Calculations on Ta8Nb2Au (C2/m) with DFT-r2SCAN yield an energy above hull of 15 meV/atom, a cohesive energy of 7.31 eV/atom, a states at Fermi level of 0.81 per eV per atom, an unenhanced Sommerfeld coefficient of 21.0 mJ/(mol K²), a density of 15.44 g/cm³ and a formation energy with spin-orbit coupling of -0.053 eV/atom.

Calculations on ZrMoN (P4/nmm) with PBEsol+DMFT yield an electronic heat capacity coefficient γ of 3.054 mJ/(mol K²).

Calculations on C2V2WZr (No. 51) with PBEsol+DMFT yield an electronic heat capacity coefficient γ of 8.172 mJ/(mol K²).

Calculations on ScIr2NiB (P4/mmm) with PBEsol+DMFT yield an electronic heat capacity coefficient γ of 1.780 mJ/(mol K²).

With DFT-r2SCAN, we obtain for PtTi (No. 63) an energy above hull of 8 meV/atom, a states at Fermi level of 0.25 per eV per atom, an unenhanced Sommerfeld coefficient of 1.18 mJ/(mol K²), a density of 12.54 g/cm³ and a formation energy with spin-orbit coupling of -0.992 eV/atom.

With r2SCAN+rVV10, we obtain for BaSrTe2 (No. 166) an isochoric heat capacity (50 K) of 59.2 J/(mol K), an isochoric heat capacity (100 K) of 86.4 J/(mol K), an isochoric heat capacity (200 K) of 96.0 J/(mol K), an isochoric heat capacity (298 K) of 98.0 J/(mol K), an isochoric heat capacity (600 K) of 99.2 J/(mol K) and an isochoric heat capacity (1000 K) of 99.6 J/(mol K).

With r2SCAN+rVV10, we obtain for LuOBr (P4/nmm) a vibrational entropy (50 K) of 12.9 J/(mol K), a vibrational entropy (100 K) of 35.7 J/(mol K), a vibrational entropy (200 K) of 69.9 J/(mol K), a vibrational entropy (298 K) of 94.2 J/(mol K), a vibrational entropy (600 K) of 142.2 J/(mol K) and a vibrational entropy (1000 K) of 179.4 J/(mol K).

With r2SCAN+rVV10, we obtain for Bi2CsIn2Na (No. 164) an energy above hull of 19 meV/atom, a cohesive energy of 2.42 eV/atom, a states at Fermi level of 0.19 per eV per atom, an unenhanced Sommerfeld coefficient of 2.64 mJ/(mol K²), a density of 6.27 g/cm³ and a formation energy with spin-orbit coupling of -0.370 eV/atom.

With DFT-r2SCAN, we obtain for CrGdO6Pt (No. 163) an energy above hull of 135 meV/atom, a cohesive energy of 5.32 eV/atom, a states at Fermi level of 0.34 per eV per atom, an unenhanced Sommerfeld coefficient of 7.11 mJ/(mol K²), a density of 7.59 g/cm³ and a formation energy with spin-orbit coupling of -1.973 eV/atom.

With DFT-r2SCAN, we obtain for Ag-substituted CuGa2 (1 of 7 Cu sites) a volume change on forming from the elements of -7.62 %, a heat of formation of -0.0518 eV/atom and an energy above competing phases of 0.016 eV/atom.

With DFT-r2SCAN, we obtain for Ag3Pd4Sn (No. 139) an energy above hull of 34 meV/atom, a cohesive energy of 3.79 eV/atom, a states at Fermi level of 0.29 per eV per atom, an unenhanced Sommerfeld coefficient of 5.44 mJ/(mol K²), a density of 11.01 g/cm³ and a formation energy with spin-orbit coupling of -0.250 eV/atom.

Calculations on O3VY (No. 221) with PBEsol+DMFT yield an electronic heat capacity coefficient γ of 19.925 mJ/(mol K²).

With PBEsol+DMFT, we obtain for RuYZn2 (100) (No. 139) (t_film = 4.0 Å) an electronic heat capacity coefficient γ of 9.392 mJ/(mol K²).

Calculations on Ni4ScZn (No. 216) with PBEsol+DMFT yield an electronic heat capacity coefficient γ of 12.132 mJ/(mol K²).

With DFT-r2SCAN, we obtain for Ca2Rh4IrB4 (Fmmm) an energy above hull of 6 meV/atom, a cohesive energy of 5.97 eV/atom, a states at Fermi level of 0.36 per eV per atom, an unenhanced Sommerfeld coefficient of 9.2 mJ/(mol K²), a density of 8.06 g/cm³ and a formation energy with spin-orbit coupling of -0.705 eV/atom.

Calculations on HfNiSi3W (No. 6) with PBEsol+DMFT yield an electronic heat capacity coefficient γ of 6.306 mJ/(mol K²).

With PBEsol+DMFT, we obtain for NiO2Y (No. 123) (at the lattice parameters of LaNiO2) an electronic heat capacity coefficient γ of 28.612 mJ/(mol K²).

Calculations on Ru2AlB2 (I4/mmm) with DFT-r2SCAN yield an energy above hull of 96 meV/atom, a cohesive energy of 6.13 eV/atom, a states at Fermi level of 0.27 per eV per atom, an unenhanced Sommerfeld coefficient of 3.25 mJ/(mol K²) and a density of 7.78 g/cm³.

Calculations on AuSZr3 (No. 63) with DFT-r2SCAN yield an energy above hull of 0.0 meV/atom, a cohesive energy of 5.71 eV/atom, a states at Fermi level of 0.86 per eV per atom, an unenhanced Sommerfeld coefficient of 10.15 mJ/(mol K²), a density of 8.28 g/cm³ and a formation energy with spin-orbit coupling of -1.039 eV/atom.

Calculations on Fe5Mn (No. 65) with DFT-r2SCAN yield an energy above hull of 84 meV/atom, a cohesive energy of 4.34 eV/atom, a states at Fermi level of 0.76 per eV per atom, an unenhanced Sommerfeld coefficient of 10.80 mJ/(mol K²) and a density of 7.53 g/cm³.

Calculations on NiAuSn2 (P21/m) with PBEsol+DMFT yield an electronic heat capacity coefficient γ of 3.304 mJ/(mol K²).

With r2SCAN+rVV10, we obtain for amorphous 47Al2O3·27La2O3·26.1SiO2 (remark: a learned potential made the glass) a vibrational entropy at 300 K of 2.13 k_B per atom and a zero-point energy of 81.2 meV/atom.

Measurements on unstrained Nb3Si (A15, Pm-3n) find a Sommerfeld coefficient of 24 mJ/(mol K²). With PBEsol+DMFT, we obtain for Cr3Si-type Nb3Si (-2.4% (111) biaxial strain) an electronic heat capacity coefficient γ of 13.508 mJ/(mol K²).

With PBEsol+DMFT, we obtain for TaRu (P4/mmm) an electronic heat capacity coefficient γ of 4.990 mJ/(mol K²).